DFT results

Task: estimate the r2SCAN+rVV10 result for amorphous silicon phosphorus oxide (P/(Si+P) = 0.25) (remark: a learned potential made the glass).
Answer: clamped-ion relative permittivity 2.14 and εs 4.01